a-O-Si-N (36.4 at.% Si and 18.2 at.% N, balance O), interstitial Li (Li_i), site-averaged / DFT-HSE06 (remark: this method missed its lab check in oxides; a learned potential made the glass; HSE06 spreads holes too much in silica; only 3 of 6 sites gave a value) / vertical level above valence band (charge 0 to +1) 1.31 eV / vertical level below conduction band (charge 0 to +1) 4.14 eV
amorphous La2O3, electrons trapped by the film itself, mean over sites / DFT-HSE06 (remark: this method missed its lab check; a learned potential made the glass; only 2 of 6 sites gave a value) / vertical level above valence band (charge -1 to -2) 4.87 eV / vertical level below conduction band (charge -1 to -2) -0.19 eV
amorphous Ga2O3, Mg on Ga's site, mean over sites / DFT-HSE06 (remark: this method missed its lab check; a learned potential made the glass) / vertical level above valence band (charge 0 to -1) 2.85 eV / vertical level below conduction band (charge 0 to -1) 0.92 eV
a-O-Ti (33.3 at.% Ti, balance O), Re-for-Ti substitution (Re_Ti), site-averaged / DFT-HSE06 (remark: this method missed its lab check; a learned potential made the glass; only 2 of 6 sites gave a value) / vertical level above valence band (charge +1 to 0) 3.87 eV / vertical level below conduction band (charge +1 to 0) 0.36 eV / vertical level above valence band (charge -1 to 0) 2.95 eV / vertical level below conduction band (charge -1 to 0) 1.26 eV
a-O-Al-Hf (25 at.% Al and 12.5 at.% Hf, balance O), Ga-for-Al substitution (Ga_Al), site-averaged / DFT-HSE06 (remark: this method missed its lab check; a learned potential made the glass; only 2 of 6 sites gave a value) / vertical level above valence band (charge +1 to 0) 2.16 eV / vertical level below conduction band (charge +1 to 0) 3.55 eV
amorphous Si3N4, interstitial Pt, mean over sites / DFT-HSE06 (remark: this method missed its lab check in oxides; a learned potential made the glass; often inside a band) / vertical level above valence band (charge +1 to +2) -0.36 eV / vertical level below conduction band (charge +1 to +2) 4.59 eV
a-O-Na-Si (22.2 at.% Na and 22.2 at.% Si, balance O), Fe-for-Si substitution (Fe_Si), site-averaged / DFT-HSE06 (remark: this method missed its lab check; a learned potential made the glass; HSE06 spreads holes too much in silica; often inside a band) / vertical level above valence band (charge -1 to -2) 6.01 eV / vertical level below conduction band (charge -1 to -2) -0.81 eV
a-O-La-Si (18.2 at.% La and 18.2 at.% Si, balance O), Cu-for-Si substitution (Cu_Si), site-averaged / DFT-HSE06 (remark: this method missed its lab check; a learned potential made the glass) / vertical level above valence band (charge -2 to -3) 5.35 eV / vertical level below conduction band (charge -2 to -3) 0.49 eV / vertical level above valence band (charge -3 to -2) 2.24 eV / vertical level below conduction band (charge -3 to -2) 3.60 eV
a-Si-N-O (40 at.% N and 20 at.% O, balance Si), Br-for-O substitution (Br_O), site-averaged / DFT-HSE06 (remark: this method missed its lab check in oxides; a learned potential made the glass) / vertical level above valence band (charge 0 to +1) 0.76 eV / vertical level below conduction band (charge 0 to +1) 3.93 eV / vertical level above valence band (charge 0 to -1) 3.70 eV / vertical level below conduction band (charge 0 to -1) 0.95 eV
amorphous HfO2, Nb on Hf's site, mean over sites / DFT-HSE06 (remark: this method missed its lab check; a learned potential made the glass) / vertical level above valence band (charge -1 to 0) 3.43 eV / vertical level below conduction band (charge -1 to 0) 2.19 eV
a-O-Zr (33.3 at.% Zr, balance O), Cu-for-Zr substitution (Cu_Zr), site-averaged / DFT-HSE06 (remark: this method missed its lab check; a learned potential made the glass) / vertical level above valence band (charge 0 to -1) 2.72 eV / vertical level below conduction band (charge 0 to -1) 2.48 eV / vertical level above valence band (charge -1 to -2) 2.70 eV / vertical level below conduction band (charge -1 to -2) 2.51 eV / vertical level above valence band (charge -2 to -1) 0.37 eV / vertical level below conduction band (charge -2 to -1) 4.84 eV
a-O-In-Ga-Zn (14.3 at.% In, 14.3 at.% Ga and 14.3 at.% Zn, balance O), Pt-for-In substitution (Pt_In), site-averaged / DFT-HSE06 (remark: this method missed its lab check; a learned potential made the glass; only 3 of 6 sites gave a value) / vertical level above valence band (charge +1 to 0) 2.51 eV / vertical level below conduction band (charge +1 to 0) 0.18 eV
a-O-Hf-Si-N (18.2 at.% Hf, 18.2 at.% Si and 18.2 at.% N, balance O), Pt-for-Si substitution (Pt_Si), site-averaged / DFT-HSE06 (remark: this method missed its lab check in oxides; a learned potential made the glass; only 3 of 6 sites gave a value) / vertical level above valence band (charge 0 to +1) 0.21 eV / vertical level below conduction band (charge 0 to +1) 4.26 eV
a-O-Ta (28.6 at.% Ta, balance O), Cr-for-Ta substitution (Cr_Ta), site-averaged / DFT-HSE06 (remark: this method missed its lab check; a learned potential made the glass) / vertical level above valence band (charge -1 to -2) 4.05 eV / vertical level below conduction band (charge -1 to -2) 0.84 eV / vertical level above valence band (charge -2 to -1) 0.93 eV / vertical level below conduction band (charge -2 to -1) 3.96 eV / vertical level above valence band (charge -3 to -2) 2.26 eV / vertical level below conduction band (charge -3 to -2) 2.63 eV
a-Al-O-N (42.9 at.% O and 14.3 at.% N, balance Al), C-for-Al substitution (C_Al), site-averaged / DFT-HSE06 (remark: this method missed its lab check in oxides; a learned potential made the glass; only 3 of 6 sites gave a value) / vertical level above valence band (charge -1 to 0) 0.00 eV / vertical level below conduction band (charge -1 to 0) 4.44 eV
a-O-Y (40 at.% Y, balance O), interstitial B (B_i), site-averaged / DFT-HSE06 (remark: this method missed its lab check; a learned potential made the glass; only 3 of 6 sites gave a value) / vertical level above valence band (charge +2 to +3) 2.36 eV / vertical level below conduction band (charge +2 to +3) 2.82 eV
a-O-Zr-Al (18.2 at.% Zr and 18.2 at.% Al, balance O), interstitial Na (Na_i), site-averaged / DFT-HSE06 (remark: this method missed its lab check; a learned potential made the glass; only 1 of 6 sites gave a value) / vertical level above valence band (charge 0 to +1) 3.16 eV / vertical level below conduction band (charge 0 to +1) 1.82 eV
a-O-Te (33.3 at.% Te, balance O), C-for-O substitution (C_O), site-averaged / DFT-HSE06 (remark: this method missed its lab check; a learned potential made the glass; only 2 of 6 sites gave a value) / vertical level above valence band (charge 0 to +1) 0.69 eV / vertical level below conduction band (charge 0 to +1) 3.28 eV
amorphous WO3, interstitial Cu, mean over sites / DFT-HSE06 (remark: this method missed its lab check; a learned potential made the glass) / vertical level above valence band (charge +2 to +1) 3.35 eV / vertical level below conduction band (charge +2 to +1) 0.42 eV / vertical level above valence band (charge +1 to +2) 1.38 eV / vertical level below conduction band (charge +1 to +2) 2.38 eV
a-O-Al-Mg (28.6 at.% Al and 14.3 at.% Mg, balance O), O vacancy (V_O), site-averaged / DFT-HSE06 (remark: this method missed its lab check; a learned potential made the glass; only 3 of 6 sites gave a value; often inside a band) / vertical level above valence band (charge -1 to -2) 6.29 eV / vertical level below conduction band (charge -1 to -2) -1.04 eV
amorphous SiO2, Te on Si's site, mean over sites / DFT-HSE06 (remark: this method missed its lab check; a learned potential made the glass; HSE06 spreads holes too much in silica; often inside a band) / vertical level above valence band (charge 0 to -1) 7.44 eV / vertical level below conduction band (charge 0 to -1) 0.05 eV
a-O-La-Al (20 at.% La and 20 at.% Al, balance O), Fe-for-Al substitution (Fe_Al), site-averaged / DFT-HSE06 (remark: this method missed its lab check; a learned potential made the glass) / vertical level above valence band (charge +1 to 0) 2.37 eV / vertical level below conduction band (charge +1 to 0) 2.90 eV / vertical level above valence band (charge 0 to -1) 4.67 eV / vertical level below conduction band (charge 0 to -1) 0.60 eV / vertical level above valence band (charge -1 to 0) 1.80 eV / vertical level below conduction band (charge -1 to 0) 3.47 eV